Calculated properties

Compound  Functional  Temperature derivative of thermal pressure in the a direction at 300 K [MPa/K]  ∂Pb/∂T at constant strain at 300 K [MPa/K]  Compressive thermal stress along c per unit temperature rise in a fixed cell at 300 K [MPa/K]
scheelite hafnium germanate  r2SCAN meta-GGA  3.1  3.1  3.4
β-tellurium trioxide  r2SCAN meta-GGA  2.3  2.3  2.9